Computed values

formula	symmetry	functional	mean interband ε2 from 800 to 2500 nm
Ga2AgY	Pnma	r2SCAN	33
ZrPdAl2	Cmcm	r2SCAN	24
Pt6PdMg	P4/mmm	r2SCAN	66
La8P3NTe4	R-3m	r2SCAN+rVV10	8.8
Ru5MoSc2B2	P4/mbm	r2SCAN	29
Au4PtPd4	I4/mmm	r2SCAN	37
Al5CoCr	P4/mmm	r2SCAN	24
BiAg5Sc6	Immm	r2SCAN	23
Sc2IrGa3	Fmmm	r2SCAN	29
Ga5Ba3	Cmcm	r2SCAN	22
GaAu2Pd3	Cmmm	r2SCAN	39
Al2ZnPdSc4	R-3m	r2SCAN	24
BiGaCa2As	P21/m	r2SCAN+rVV10	4.9
Cu2Pd2Sc	C2/m	r2SCAN	27
potarite (PdHg)	P4/mmm	r2SCAN	15